| compound | symmetry | method | result |
|---|---|---|---|
| Li2MgPt2O6 | C2/m, no. 12 | r2SCAN meta-GGA | lithium electric field gradient (Vzz) 0.114 ×10²¹ V/m²; EFG asymmetry parameter η at the Li site 0.61; Li quadrupolar coupling magnitude 0.110 MHz; maximum lithium nuclear quadrupole resonance (NQR) frequency 0.059 MHz; magnesium electric field gradient (Vzz) -1.74 ×10²¹ V/m²; EFG asymmetry parameter η at the Mg site 0.67 |
| InTiS2 | R-3m, no. 166 | r2SCAN meta-GGA | indium electric field gradient (Vzz) 7.71 ×10²¹ V/m²; EFG asymmetry parameter η at the In site 0.01; In quadrupolar coupling magnitude 144 MHz; maximum indium nuclear quadrupole resonance (NQR) frequency 24.0 MHz; titanium electric field gradient (Vzz) -2.15 ×10²¹ V/m²; EFG asymmetry parameter η at the Ti site 0.00 |
| SrZrN2 | I-42d, no. 122 | r2SCAN meta-GGA | strontium electric field gradient (Vzz) 9.07 ×10²¹ V/m²; EFG asymmetry parameter η at the Sr site 0.00; Sr quadrupolar coupling magnitude 66.9 MHz; maximum strontium nuclear quadrupole resonance (NQR) frequency 11.2 MHz; zirconium electric field gradient (Vzz) 8.33 ×10²¹ V/m²; EFG asymmetry parameter η at the Zr site 0.00 |
| Sc3Pd4Ga2 | C2/m | r2SCAN meta-GGA | gallium electric field gradient (Vzz) 9.42 ×10²¹ V/m²; EFG asymmetry parameter η at the Ga site 0.07; Ga quadrupolar coupling magnitude 39.0 MHz; maximum gallium nuclear quadrupole resonance (NQR) frequency 19.5 MHz |
| Ca3SeF3 | R-3 | r2SCAN meta-GGA | fluorine electric field gradient (Vzz) -1.10 ×10²¹ V/m²; EFG asymmetry parameter η at the F site 0.53 |
| VGaSn | Pnma, no. 62 | r2SCAN meta-GGA | vanadium electric field gradient (Vzz) 2.80 ×10²¹ V/m²; EFG asymmetry parameter η at the V site 0.32; V quadrupolar coupling magnitude 3.52 MHz; maximum vanadium nuclear quadrupole resonance (NQR) frequency 0.747 MHz; gallium electric field gradient (Vzz) 12.0 ×10²¹ V/m²; EFG asymmetry parameter η at the Ga site 0.59 |
| Th2CuSi3 | P-6m2 | r2SCAN meta-GGA | thorium electric field gradient (Vzz) -2.09 ×10²¹ V/m²; EFG asymmetry parameter η at the Th site 0.00; Th quadrupolar coupling magnitude 157 MHz; maximum thorium nuclear quadrupole resonance (NQR) frequency 47.2 MHz; copper electric field gradient (Vzz) 4.34 ×10²¹ V/m²; EFG asymmetry parameter η at the Cu site 0.00 |
| cadmium sulfide (CdS) | P42/mnm, no. 136 | r2SCAN+rVV10 | cadmium electric field gradient (Vzz) 5.15 ×10²¹ V/m²; EFG asymmetry parameter η at the Cd site 0.27; sulfur electric field gradient (Vzz) -2.18 ×10²¹ V/m²; EFG asymmetry parameter η at the S site 0.45; S quadrupolar coupling magnitude 3.65 MHz; maximum sulfur nuclear quadrupole resonance (NQR) frequency 1.89 MHz |
| Zr2AlN | P63/mmc | r2SCAN meta-GGA | zirconium electric field gradient (Vzz) 2.89 ×10²¹ V/m²; EFG asymmetry parameter η at the Zr site 0.00; Zr quadrupolar coupling magnitude 12.3 MHz; maximum zirconium nuclear quadrupole resonance (NQR) frequency 3.69 MHz; aluminum electric field gradient (Vzz) -4.90 ×10²¹ V/m²; EFG asymmetry parameter η at the Al site 0.00 |
| Cs3Cu2Cl7 | Ccce | r2SCAN+U+rVV10 | copper electric field gradient (Vzz) -11.4 ×10²¹ V/m²; EFG asymmetry parameter η at the Cu site 0.13; Cu quadrupolar coupling magnitude 60.7 MHz; maximum copper nuclear quadrupole resonance (NQR) frequency 30.4 MHz |
| C15H9BrCl2O | P21, no. 4 | r2SCAN+rVV10 | oxygen electric field gradient (Vzz) -17.7 ×10²¹ V/m²; EFG asymmetry parameter η at the O site 0.21; O quadrupolar coupling magnitude 11.0 MHz; maximum oxygen nuclear quadrupole resonance (NQR) frequency 3.26 MHz; bromine electric field gradient (Vzz) 74.8 ×10²¹ V/m²; EFG asymmetry parameter η at the Br site 0.14 |
| Y3CuSe6 | P21/m, no. 11 | r2SCAN meta-GGA | copper electric field gradient (Vzz) -2.11 ×10²¹ V/m²; EFG asymmetry parameter η at the Cu site 0.47; Cu quadrupolar coupling magnitude 11.2 MHz; maximum copper nuclear quadrupole resonance (NQR) frequency 5.80 MHz |
| BiSnMoO6 | P42nm, no. 102 | r2SCAN+U | bismuth electric field gradient (Vzz) 18.1 ×10²¹ V/m²; EFG asymmetry parameter η at the Bi site 0.13; Bi quadrupolar coupling magnitude 185 MHz; maximum bismuth nuclear quadrupole resonance (NQR) frequency 30.8 MHz; tin electric field gradient (Vzz) -8.46 ×10²¹ V/m²; EFG asymmetry parameter η at the Sn site 0.81 |
| La5InAl4 | P4/mmm | r2SCAN meta-GGA | indium electric field gradient (Vzz) -0.69 ×10²¹ V/m²; EFG asymmetry parameter η at the In site 0.00; In quadrupolar coupling magnitude 12.9 MHz; maximum indium nuclear quadrupole resonance (NQR) frequency 2.14 MHz |
| Y2RuCuC | P4/mmm, no. 123 | r2SCAN meta-GGA | copper electric field gradient (Vzz) 0.89 ×10²¹ V/m²; EFG asymmetry parameter η at the Cu site 0.00; Cu quadrupolar coupling magnitude 4.75 MHz; maximum copper nuclear quadrupole resonance (NQR) frequency 2.38 MHz; carbon electric field gradient (Vzz) -3.47 ×10²¹ V/m²; EFG asymmetry parameter η at the C site 0.00 |
| CuAu6Sn | C2/m | r2SCAN meta-GGA | copper electric field gradient (Vzz) 3.83 ×10²¹ V/m²; EFG asymmetry parameter η at the Cu site 0.32; Cu quadrupolar coupling magnitude 20.4 MHz; maximum copper nuclear quadrupole resonance (NQR) frequency 10.4 MHz; tin electric field gradient (Vzz) -11.7 ×10²¹ V/m²; EFG asymmetry parameter η at the Sn site 0.24 |
| Zr6CuSe2 | P-62m, no. 189 | r2SCAN meta-GGA | copper electric field gradient (Vzz) -2.85 ×10²¹ V/m²; EFG asymmetry parameter η at the Cu site 0.00; Cu quadrupolar coupling magnitude 15.2 MHz; maximum copper nuclear quadrupole resonance (NQR) frequency 7.58 MHz; selenium electric field gradient (Vzz) -2.21 ×10²¹ V/m²; EFG asymmetry parameter η at the Se site 0.00 |
| Ca2Cu3Ga4Si | P-4m2, no. 115 | r2SCAN meta-GGA | calcium electric field gradient (Vzz) 1.59 ×10²¹ V/m²; EFG asymmetry parameter η at the Ca site 0.58; Ca quadrupolar coupling magnitude 1.57 MHz; maximum calcium nuclear quadrupole resonance (NQR) frequency 0.324 MHz; silicon electric field gradient (Vzz) -1.96 ×10²¹ V/m²; EFG asymmetry parameter η at the Si site 0.00 |
| NiPt3Cu2 | P4/mmm, no. 123 | r2SCAN meta-GGA | nickel electric field gradient (Vzz) 2.68 ×10²¹ V/m²; EFG asymmetry parameter η at the Ni site 0.00; Ni quadrupolar coupling magnitude 10.5 MHz; maximum nickel nuclear quadrupole resonance (NQR) frequency 5.24 MHz; copper electric field gradient (Vzz) -0.53 ×10²¹ V/m²; EFG asymmetry parameter η at the Cu site 0.00 |
| Mn2Co2NiRhGa2 | P-4m2, no. 115 | r2SCAN meta-GGA | manganese electric field gradient (Vzz) 1.22 ×10²¹ V/m²; EFG asymmetry parameter η at the Mn site 0.97; Mn quadrupolar coupling magnitude 9.72 MHz; maximum manganese nuclear quadrupole resonance (NQR) frequency 2.58 MHz; nickel electric field gradient (Vzz) 0.12 ×10²¹ V/m²; EFG asymmetry parameter η at the Ni site 0.00 |
| Sc5In3 | P63/mcm, no. 193 | r2SCAN meta-GGA | indium electric field gradient (Vzz) 14.9 ×10²¹ V/m²; EFG asymmetry parameter η at the In site 0.39; In quadrupolar coupling magnitude 277 MHz; maximum indium nuclear quadrupole resonance (NQR) frequency 45.6 MHz |
| LaCu4In | F-43m | r2SCAN meta-GGA | lanthanum electric field gradient (Vzz) 0.00 ×10²¹ V/m²; copper electric field gradient (Vzz) -4.84 ×10²¹ V/m²; EFG asymmetry parameter η at the Cu site 0.00; Cu quadrupolar coupling magnitude 25.8 MHz; maximum copper nuclear quadrupole resonance (NQR) frequency 12.9 MHz; indium electric field gradient (Vzz) 0.00 ×10²¹ V/m² |
| RbZn4As3 | P4/mmm | r2SCAN meta-GGA | rubidium electric field gradient (Vzz) -1.19 ×10²¹ V/m²; EFG asymmetry parameter η at the Rb site 0.00; Rb quadrupolar coupling magnitude 3.84 MHz; maximum rubidium nuclear quadrupole resonance (NQR) frequency 1.92 MHz; zinc electric field gradient (Vzz) -4.95 ×10²¹ V/m²; EFG asymmetry parameter η at the Zn site 0.60 |
| LiSrC3O3N3 | C2/c, no. 15 | r2SCAN meta-GGA | lithium electric field gradient (Vzz) 0.133 ×10²¹ V/m²; EFG asymmetry parameter η at the Li site 0.97; Li quadrupolar coupling magnitude 0.129 MHz; maximum lithium nuclear quadrupole resonance (NQR) frequency 0.074 MHz; strontium electric field gradient (Vzz) 5.13 ×10²¹ V/m²; EFG asymmetry parameter η at the Sr site 0.84 |